{"compound": "ZnS", "space_group": "Pmmn, #59", "method": "HSE06+BSE", "refractive index at 589 nm with excitons": 2.517, "lab value": "ZnS (phase not stated): refractive index = 2.356 (Ag-activated)"}